A neutral Rb-site vacancy (6-fold site) in IrO₄Rb₄ in C2/m (calculated in a cell of 36 atoms) was studied in LDA, where its calculated gap between filled and empty levels equals 0.000 eV. A substitutional Bi impurity at the P site (site 1 of 3) in alpha-zinc phosphide in P4₂/nmc (1/16 substitution) was studied in WC, where its calculated gap between filled and empty levels equals 0.088 eV. Neutral interstitial P in AlAs₆In₆P in Imm2 (calculated in a cell of 28 atoms) was studied in PBEsol0, where its calculated gap between filled and empty levels equals 0.000 eV. Within LDA, neutral Li in an interstitial position in S₁₀Sn₂Ti₂Zr in P3m1 (calculated in a cell of 45 atoms) is found to have a calculated gap between filled and empty levels of 0.000 eV.